First-principles data

* Ge7Si25 [P1], (001) surface, ending in GeSi3 over GeSi3 and 4 Si, from the bulk band edges: HSE06 surface ionization energy 5.2 eV
* monoclinic LaO4Y(1 1 -1) slab [P2_1/m]: r2SCAN surface ionization energy 5.2 eV
* BaCaZnP2 [Cmc21], (100) surface, ending in BaCaZnP2 over BaCaZnP2, from the bulk band edges: HSE06 surface ionization energy 3.8 eV
* cubic barium zirconate(4 1 1) slab: r2SCAN surface ionization energy 5.5 eV